Calculated properties

Calculations on tetragonal CdAu2Y2 (P4/mbm) with r²SCAN yield a mass per unit volume of 9.73 g/cm^3, an energy above the lowest-energy combination of other phases of 2 meV per atom, an atomization energy per atom of 4.05 eV per atom and a DOS(E_F) of 0.79 per eV per atom.
Calculations on NaScAs2O7 (C2) with r²SCAN yield a mass per unit volume of 3.81 g/cm^3, an energy above the lowest-energy combination of other phases of -23 meV per atom and an atomization energy per atom of 4.91 eV per atom.